With MS-B86bl, we obtain for Cu2LuGeP [I4mm] a unit cell volume (10 atoms) of 154.0 Å³.
Calculations on GaAuSeTe [I2_12_12_1] with r²SCAN yield a unit cell volume (Z = 4) of 437.2 Å³ and a volume per atom of 27.33 Å³.
Calculations on Mo2SSe3 [P3m1] with LDA yield a unit cell volume of 114.6 Å³ and a number of formula units Z of 1.
Calculations on VCoGe [P63/mmc] with AM05 yield a unit cell volume (6 atoms) of 72.49 Å³ and a volume per atom of 12.08 Å³.
Calculations on Fe2CaSiP [I4mm] with MACE-MPA-0 (machine-learned potential) yield a unit cell volume of 148.4 Å³ and a number of atoms in the cell of 10.
With LAK, we obtain for NaLaO2 [R-3m] a unit cell volume (hexagonal axes, 12 atoms) of 196.0 Å³.
With PBE, we obtain for Rh4CdZnO8 [F-43m] a unit cell volume of 678.9 Å³ and a number of formula units Z of 4.
Calculations on GdO4I [Pca2_1] with r2SCAN+rVV10 yield a unit cell volume of 340.6 Å³, a number of atoms in the cell of 24 and a volume per atom of 14.19 Å³.